Computed values

Within r2SCAN, Mo3NbVW (P21/m, no. 11) is found to have an electronic density of states at the Fermi level N(E_F) of 0.50 per eV per atom.
Within r2SCAN+rVV10, Na3S3SeTa (R3c, no. 161) is found to have a calculated smallest direct band-gap energy E_g,dir of 2.46 eV.
Within r2SCAN+rVV10 shifted to the HSE06 gap, AsNaSe3 (P21, no. 4) is found to have a long-wavelength index of refraction of 2.93, an ε_inf of 8.60, a 589 nm refractive index of 3.27, a long-wavelength birefringence of 0.777, a birefringence at 589 nm of 0.651 and a direct absorption edge (α = 1 μm⁻¹) of 1.49 eV.
BeCdO2 (Pca21, no. 29) was studied in r2SCAN, where its formation energy from the elements equals -2.08 eV/atom.